## Hg2Pd5Y (I4/mmm, tetragonal), face: (0 0 1)
r2SCAN results
relative area of the {001} form in the equilibrium morphology: 12 %